Q: What does PBEsol+SOC give for VRuCuAu (Pmmm, #47) (remark: another spin order may be lower)?
A: The net moment is 0.93 μB/formula unit.